Computed values

Crystal & Symmetry & System & Method & Remark & Result \\
\hline
GaAl₂Hf & F222 & - & LAK & - & mean density of states in a window of roughly ±0.4 eV centred on EF 0.294 states/eV per atom \\
Pd₆FeHf & P4/mmm & at the lattice parameters of HfTiPd₆ & DFT (r2SCAN) & doubtful: the average over energy may be far from the value at the Fermi level itself, and can even change the other way & mean density of states in a window of roughly ±0.4 eV centred on EF 0.481 states/eV per atom \\
RhLaSr & Cmcm & - & DFT (r2SCAN) & - & mean density of states in a window of roughly ±0.4 eV centred on EF 0.708 states/eV per atom \\
CaNi4AsP2 & P4/mmm & neutral P vacancy, 32-atom cell & r2SCAN+SOC & - & mean density of states in a window of roughly ±0.4 eV centred on EF 0.548 states/eV per atom \\
SnCuNb₂ & P4/mmm & V_{Cu}× center, 32-atom supercell & optPBE-vdW & - & mean density of states in a window of roughly ±0.4 eV centred on EF 0.563 states/eV per atom \\
VFe5S8 & Pm & at 10 GPa & DFT (r2SCAN) & - & mean density of states in a window of roughly ±0.4 eV centred on EF 0.548 states/eV per atom \\
Nb₅Ta₈ & P1̄ & V_{Ta}× center (site 3 of 4), 26-atom supercell & r2SCAN+D3(BJ) & - & mean density of states in a window of roughly ±0.4 eV centred on EF 1.283 states/eV per atom \\
Ga₃Co₃Ge & R3̄m & - & hybrid DFT (HSE06) & - & mean density of states in a window of roughly ±0.4 eV centred on EF 0.265 states/eV per atom; spin polarisation in the vicinity of the Fermi level 16.55 %; maximum site-projected spin moment 0.797 μB \\
Mo₃NbSe₆Te₂ & P3m1 & under an applied pressure of 6 GPa & TM & - & mean density of states in a window of roughly ±0.4 eV centred on EF 0.296 states/eV per atom \\
AgSbTe & Pnma & - & DFT-PBEsol & - & mean density of states in a window of roughly ±0.4 eV centred on EF 0.157 states/eV per atom \\
Ga₄Pd₂PtBa & R3̄m & Nᵢ× center, 32-atom supercell & SG4 & - & mean density of states in a window of roughly ±0.4 eV centred on EF 0.379 states/eV per atom \\
PtIrCo₄Ti₂ & P4/mmm & superlattice period 1 + 1 & BEEF-vdW & - & mean density of states in a window of roughly ±0.4 eV centred on EF 1.174 states/eV per atom \\
Cu₃AgPd₂ & I4/mmm & I4/mmm ordered phase, 67% dissimilar pairs & DFT-PBEsol & - & mean density of states in a window of roughly ±0.4 eV centred on EF 0.303 states/eV per atom; Hill shear modulus 45.20 GPa; isotropic Young's modulus in the Voigt–Reuss–Hill (VRH) scheme 124.5 GPa; highest phonon frequency at q = 0 for the cell used in the calculation 232.6 cm^-1; configurational energy (P4/mmm ordering taken as zero) -6.496 meV per atom; VRH Poisson's ratio 0.377 \\
Ni₉Mn₂Hf & P4/mmm & -0.75% strain applied along the [100] axis & DFT-PBEsol & - & mean density of states in a window of roughly ±0.4 eV centred on EF 0.951 states/eV per atom; spin polarisation in the vicinity of the Fermi level 16.80 %; maximum site-projected spin moment 3.156 μB; E(ε) − E(0) 0.385 meV per atom; stress along the uniaxial loading direction (positive for tension) -1.319 GPa \\
BiSc₄Te₃ & Pmmm & - & OFR2 & - & mean density of states in a window of roughly ±0.4 eV centred on EF 0.746 states/eV per atom \\
CrAgTeF₂ & P4/mmm & 120° magnetic spiral & DFT-PBEsol & - & mean density of states in a window of roughly ±0.4 eV centred on EF 0.324 states/eV per atom; maximum site-projected spin moment 3.170 μB \\
HfZr5Rh4Cu2 & I4mm & +4.5% biaxial strain in the (110) plane, other dimensions held & HISS & - & mean density of states in a window of roughly ±0.4 eV centred on EF 0.609 states/eV per atom; E(ε) − E(0) 66.05 meV per atom; mean in-plane stress σ∥ (positive = tensile) 12.23 GPa \\
GaAlPt₂Ge₂ & P4̄m2 & - & hybrid DFT (HSE06) & - & mean density of states in a window of roughly ±0.4 eV centred on EF 0.252 states/eV per atom; PtAlGe–PtGaGe mixing energy (F4̄3m endmembers as reference) -0.392 meV per atom \\
Ga₂Ni₄YLa & P6̄m2 & Cu_{Ni} center (next to 3 Ga, 1 La, 3 Ni and 3 Y), sublattice concentration 1/16 & DFT (r2SCAN) & - & mean density of states in a window of roughly ±0.4 eV centred on EF 0.607 states/eV per atom \\
ordered LaGa₀.₈Al₀.₂ & P4/mmm & Ga_{Al}× center, 40-atom supercell & hybrid DFT (HSE06) & - & mean density of states in a window of roughly ±0.4 eV centred on EF 0.374 states/eV per atom \\
CoFeMn₂ & I4̄m2 & V_{Mn}× center (site 2 of 2), 32-atom supercell & DFT-PBEsol & doubtful & mean density of states in a window of roughly ±0.4 eV centred on EF 1.192 states/eV per atom; spin polarisation in the vicinity of the Fermi level 7.29 %; net magnetic moment of the simulation cell (spin only) 7.769 μB; maximum site-projected spin moment 1.813 μB \\
CoSiGe & P4/nbm & 2 + 2 superlattice & DFT-PBEsol & - & mean density of states in a window of roughly ±0.4 eV centred on EF 0.393 states/eV per atom \\
Ni₂NbTiSi₄ & P4mm & Ga_{Si} center (site 2 of 3), sublattice concentration 1/16 & OFR2 & - & mean density of states in a window of roughly ±0.4 eV centred on EF 0.643 states/eV per atom \\
Al₆MoZr & P4/mmm & V_{Mo}× center, 32-atom supercell & PBEsol+U & - & mean density of states in a window of roughly ±0.4 eV centred on EF 0.248 states/eV per atom \\
Al₄CuAg₂Ir & P3m1 & Au_{Ir} center, sublattice concentration 1/4 & DFT-PBEsol & - & mean density of states in a window of roughly ±0.4 eV centred on EF 0.215 states/eV per atom \\
HfTaV & P3m1 & - & vdW-DF2 & - & mean density of states in a window of roughly ±0.4 eV centred on EF 1.391 states/eV per atom; spin polarisation in the vicinity of the Fermi level -7.18 %; maximum site-projected spin moment 0.458 μB \\
TiZr₂HfC₂N₂ & C2/m & - & hybrid DFT (HSE06) & - & mean density of states in a window of roughly ±0.4 eV centred on EF 0.256 states/eV per atom \\
iron(III) sulfide (Fe₂S₃) & P3̄1c & - & DFT (r2SCAN) & - & mean density of states in a window of roughly ±0.4 eV centred on EF 0.520 states/eV per atom; spin polarisation in the vicinity of the Fermi level -57.52 %; maximum site-projected spin moment 1.182 μB \\
AgHfGe₂ & P4/nmm & Si_{Ge} center (next to 4 Ge and 4 Hf), sublattice concentration 1/16 & r2SCAN+SOC & - & mean density of states in a window of roughly ±0.4 eV centred on EF 0.379 states/eV per atom \\
PtCo2Ni2Si10 & R3m & at 3 GPa & r2SCAN+rVV10 & - & mean density of states in a window of roughly ±0.4 eV centred on EF 0.195 states/eV per atom \\
Pt₃TeSSe₄ & P3m1 & - & rev-vdW-DF2 & - & mean density of states in a window of roughly ±0.4 eV centred on EF 0.265 states/eV per atom \\
Pd₂CaO₄ & I4₁/a & V_{Ca}× center, 28-atom supercell & DFT-PBEsol & doubtful: it relaxed to a cell whose proportions differ from the given one's by over 8% & mean density of states in a window of roughly ±0.4 eV centred on EF 0.793 states/eV per atom \\